Simulation summary

Q: What does r²SCAN+D4+SOC give for monoclinic Cd₂Si₂PSbAs₂ (C2)?
A: The calculated bandgap energy is 0.9 eV.

Task: estimate the r²SCAN result for tetragonal TiVRh₆ (P4/mmm).
Answer: Ti 3d partial density of states at the Fermi level per eV per Ti atom 0.31, V 3d partial density of states at the Fermi level per eV per V atom 0.59 and Rh 4d partial density of states at the Fermi level per eV per Rh atom 0.52

Task: estimate the r²SCAN result for triclinic Na₃Ag₂HP₄O₁₄ (P1̄).
Answer: largest spin magnetic moment in an atom-centered sphere 0.48 Bohr magnetons

Q: What does HSE06+BSE give for orthorhombic ZnGaF₅ (Immm) (-3% strain applied along the [100] axis)?
A: The EB of the lowest-lying direct exciton is 1.329 eV and the index of refraction at 589 nm (excitons included) is 1.526.

Q: What does r²SCAN+SOC give for tetragonal CrCo₂Ni₉ (P4/mmm)?
A: The spin contribution to the magnetization is 1.15 T.

Task: estimate the r²SCAN+rVV10 result for 1L-WSi₂N₄/TaN (110) (remark: the sheet didn't stay whole).
Answer: unrelaxed separation energy per unit area 1.43 J/m², vertical separation dz at the interface 2.51 Å, WF of the contact 4.21 eV and vacuum level shift on adding the 2D layer -0.778 eV

Q: What does r²SCAN give for cubic MgZrCo₂ (Fm3̄m) (+1.5% (110) biaxial strain)?
A: The mass density is 6.625 g/cm3, the mean nearest-neighbour distance is 2.646 Å, the distance from cobalt to the closest atom in its first coordination shell is 2.646 Å, the d_max from Co to its first coordination shell is 2.691 Å and the εzz (z normal to the (110) plane) is -1.039 %.

Q: What does r²SCAN+U give for monoclinic NbVO₄ (C2/m) (at T = 600 K)?
A: The κ_lat is 6.4 W/m-K, the isotopically pure lattice thermal conductivity is 6.4 W/m-K, the lattice thermal conductivity including grain-boundary scattering (100 nm grains) is 4.9 W/m-K, the phonon thermal diffusivity Dph is 2.2 mm²/s, the CV/V is 2.97 MJ/(m³ K) and the heat-capacity-weighted anharmonic phonon linewidth as a percentage of frequency is 3.3.

Q: What does r²SCAN give for orthorhombic SrGdCuSe₂S (Cmcm)?
A: The centre of gravity of the occupied Se 4p states with respect to the top of the valence band is -2.44 eV, the S 3p orbital occupancy per atom is 5.0 and the centre of gravity of the occupied S 3p states with respect to the top of the valence band is -3.34 eV.

Q: What does r²SCAN+U give for monoclinic BaMnAlF₇ (C2/c)?
A: The second-order elastic constant C46 is -5.1 GPa.

Q: What does HSE06+SOC give for orthorhombic ordered GeSe₀.₇₅S₀.₂₅ (Pmn2₁)?
A: The intrinsic conductivity per unit relaxation time (σ/τ) at T = 600 K is 0.00021 ×10¹⁸ per Ω m s and the intrinsic conductivity per unit relaxation time (σ/τ) at T = 900 K is 0.016 ×10¹⁸ per Ω m s.

Q: What does r²SCAN give for tetragonal Hf₂ZrPt₄Sb₄ (I4̄2m)?
A: The bulk elastic modulus is 126 GPa.

Q: What does r²SCAN give for orthorhombic BaAlH₅ (Pna2₁)?
A: The ωLO,max is 1750 cm^-1.

Task: estimate the r²SCAN+rVV10 result for a tetragonal Cs₂PdH₄(100) slab (P4₂/mnm) (H-terminated, with Cs₂PdH₂ beneath).
Answer: perpendicular relaxation of the outermost hydrogen atoms away from the slab's central plane -0.14 Å

In experiments on CrB2 (P6/mmm), the formation enthalpy is -30 kcal/mol (298 K).
Task: estimate the r²SCAN result for rhombohedral CrB₂ (R3̄m).
Answer: ΔHf -0.2 eV atom⁻¹

Q: What does HSE06 give for cubic ordered Mg₀.₂₅Cd₀.₇₅O (P4̄3m) (+1.5% strain applied along the [110] axis) (remark: without LO-TO splitting)?
A: The highest Γ-point phonon frequency is 504 cm^-1.

Q: What does r²SCAN give for trigonal BaYPt₂P₂ (P3̄m1)?
A: The DOS at the Fermi level is 0.19 per eV per atom.

Q: What does r²SCAN+U give for orthorhombic Ca₂MnO₃ (Immm)?
A: The mean on-site interatomic force constant (IFC) for Ca is 166 N/m, the mean on-site interatomic force constant (IFC) for Mn is 97 N/m and the mean on-site interatomic force constant (IFC) for O is 124 N/m.

Task: estimate the r²SCAN+rVV10 result for orthorhombic Cs₂Te₂ (Pbam).
Answer: second-order elastic constant C11 25.1 GPa, second-order elastic constant C12 8.1 GPa, second-order elastic constant C13 9.8 GPa, second-order elastic constant C22 28.3 GPa, second-order elastic constant C23 12.0 GPa and second-order elastic constant C33 29.4 GPa

Task: estimate the r²SCAN result for rhombohedral Mg₃CrTa₃N₈ (R3̄m).
Answer: nearest-neighbour Cr–N distance 2.08 Å, nearest-neighbour Ta–N distance 2.09 Å and nearest-neighbour Mg–N distance 2.20 Å

Q: What does r²SCAN+rVV10 give for amorphous Ge₀.₆Bi₀.₃₄Si₀.₀₆O₁.₈₃ (remark: a learned potential made the glass)?
A: The Cahill-Pohl minimum thermal conductivity at 300 K is 0.63 W/m-K, the high-temperature limit of the Cahill-Pohl minimum thermal conductivity is 0.66 W/m-K, the longitudinal sound velocity is 3.35 km/s and the vT is 1.90 km/s.

Q: What does r²SCAN with HSE06 band edges give for Co on Sc's site in thortveitite (Sc2Si2O7) (C2/m)?
A: The number of unpaired spins in charge state +3 is 1, the number of unpaired spins in charge state +2 is 2, the number of unpaired spins in charge state +1 is 5, the number of unpaired spins in charge state 0 is 4, the number of unpaired spins in charge state -1 is 3 and the number of unpaired spins in charge state -2 is 2.

Task: estimate the MACE-MPA-0 (machine-learned potential) result for Pd2Pt2Al (C2/m) (on the lattice of Ni2Pt2Al).
Answer: lowest optical-branch frequency at the BZ center (negative for an imaginary mode) 116.9 cm^-1

Q: What does optB88-vdW give for triclinic C₂₂H₂₄S₂ (P1̄) (remark: doubtful)?
A: The mh* (harmonic average over directions) is 4.572 m_e.

Q: What does HSE06 give for tetragonal Cd₂ZnSTe₂ (I4̄m2)?
A: The calculated min. direct gap is 1.523 eV.

Task: estimate the r²SCAN+U result for trigonal CsInNpF₆ (P312).
Answer: calculated smallest direct gap 2.76 eV and calculated SOC-corrected band gap 2.63 eV

Task: estimate the r²SCAN result for Gd2S3-type Sc2O3 (Pnma).
Answer: ωLO,max 716 cm^-1

Task: estimate the r²SCAN result for orthorhombic Ti₃Nb₂MoB₄ (Amm2).
Answer: calculated bandgap energy 0.0 eV

Q: What does r²SCAN+rVV10 give for Fd-3m Ge(100) on Pm-3m BaSnO3(100)?
A: The separation work is 1.86 J/m², the closest atomic contact across the interface is 1.95 Å and the interface dipole potential is 0.513 eV.

Q: What does r²SCAN give for tetragonal Ag₂ScInS₄ (I4̄)?
A: The magnitude of the In quadrupole coupling constant is 20.4 MHz, the highest In NQR frequency is 3.40 MHz, the principal component of the electric field gradient at the sulfur site is 6.84 ×10²¹ V/m², the sulfur electric field gradient (EFG) asymmetry parameter is 0.41, the magnitude of the S quadrupole coupling constant is 11.5 MHz and the highest S NQR frequency is 5.90 MHz.

Q: What does r²SCAN with HSE06 band edges give for V(Nb) in monoclinic AlNbO₄?
A: The number of unpaired spins in charge state +3 is 2, the number of unpaired spins in charge state +2 is 1, the number of unpaired spins in charge state 0 is 1, the number of unpaired spins in charge state -1 is 2, the number of unpaired spins in charge state -2 is 1 and the number of unpaired spins in charge state -3 is 0.00.

Q: What does r²SCAN give for orthorhombic La₂CrN₃ (Immm)?
A: The T_MFA is 1200 K and the paramagnetic Curie–Weiss temperature is 363 K.